| crystal | space group | system | functional | remark | result |
|---|---|---|---|---|---|
| Cs2HI | P4/mbm | +0.5% biaxial strain in the (001) plane | MS2 | - | hole mass (harmonic mean over directions) 3.704 m_e; energy relative to the unstrained cell 0.125 meV/atom; mean in-plane stress, positive in tension 0.107 GPa |
| CHN5O3 | Cc | -2.4% uniaxial strain along [001], other dimensions held | DFT-LDA | - | hole mass (harmonic mean over directions) 4.019 m_e |
| K2SeCl4I2 | I4/mmm | - | r²SCAN | - | hole mass (harmonic mean over directions) 1.078 m_e |
| Rb2Hg3Ti2S8 | P-1 | - | r²SCAN | doubtful | hole mass (harmonic mean over directions) 1.396 m_e |
| Mg2SnTe4 (magnesium tin telluride) | I-42m | - | r²SCAN | - | hole mass (harmonic mean over directions) 0.481 m_e; shear modulus (Hill average) 10.59 GPa; Young's modulus (Hill average) 27.33 GPa; elastic constant C11 30.20 GPa; elastic constant C12 12.53 GPa |
| BeCdSi2As4 | I-4 | - | r²SCAN | - | hole mass (harmonic mean over directions) 0.224 m_e |
| In2B2AsP3 | Pm | - | r2SCAN-L | doubtful: the gap is so narrow that the bands may be inverted | hole mass (harmonic mean over directions) 0.310 m_e |
| PbZn5Te6 | P3m1 | - | r²SCAN | - | hole mass (harmonic mean over directions) 0.352 m_e |
| KRb5Cu2Br4 | C2/m | on the lattice of KRb5Au2Br4 | HSE | doubtful | hole mass (harmonic mean over directions) 1.661 m_e |
| C26H26Br2N2Te3 | P-1 | - | OFR2 | doubtful | hole mass (harmonic mean over directions) 2.881 m_e |
| MgCd2STe2 | P3m1 | - | SG4 | - | hole mass (harmonic mean over directions) 0.236 m_e |
| SrCaNI | P-6m2 | - | r²SCAN | - | hole mass (harmonic mean over directions) 4.796 m_e |